According to G0W0@r2SCAN, corundum-type diindium trioxide (R-3c, rhombohedral) has a smallest direct energy gap from single-shot GW with r²SCAN orbitals and eigenvalues of 3.09 eV and an offset of the smallest direct gap above the band gap in G0W0 starting from r2SCAN of 0.04 eV. Experiment gives In2O3 (cubic, Ia-3) a band gap of 2.8 eV.

According to G0W0@r2SCAN, ReSi18N30H11 (P1, triclinic) (start: r²SCAN) has a smallest direct energy gap from single-shot GW with r²SCAN orbitals and eigenvalues of 2.67 eV.